Computed values

LiNiO2 (C2/c, No. 15) by AM05 (remark: other calculations of this phase find no net moment) -> magnetic moment 1.00 μB/formula unit
Ti5Co3Al2 (P4/mmm, No. 123) by GGA-PBEsol (remark: doubtful: it relaxed to a cell whose proportions differ from the given one's by over 8%; another spin order may be lower) -> net magnetic moment 1.49 μB/formula unit
Mg4Cu3ZnGe4 (P-43m) by r²SCAN+rVV10 -> magnetic moment per formula unit 0.00 μB
Na6Fe2O5 (P42/mnm, No. 136) by r²SCAN -> total magnetization per formula unit 0.00 μ_B